First-principles data

## KAg2LaCl6 (space group R3)
r2SCAN+rVV10 results
energy above hull: 81 meV/atom
cohesive energy: 3.75 eV/atom
density: 3.63 g/cm³